Simulation summary

With r²SCAN, we obtain for a defect pair of a N interstitial defect and a Si-on-C antisite in 4H-carborundum (remark: Si_C–N_i(0) is lower with its parts further apart; Si_C–N_i can rearrange into a lower defect) a metastable (+/0) charge transition level above the VBM of 1.80 eV and a metastable (0/-) charge transition level above the VBM of 1.96 eV.

With HSE06, we obtain for a defect pair of an O vacancy and P replacing Ge in α-quartz germanium(IV) oxide (space group P3121, no. 152) a metastable (2+/+) charge transition level above the VBM of 1.69 eV and a metastable (2+/+) charge transition level below the CBM of 3.78 eV.

With HSE06, we obtain for a defect pair of La replacing Zr and Ca replacing Zr in m-zirconium(IV) oxide (remark: the host may rearrange around Ca_Zr–La_Zr(+2)) a metastable (2+/+) charge transition level above the VBM of 0.38 eV and a metastable (2+/+) charge transition level below the CBM of 4.83 eV.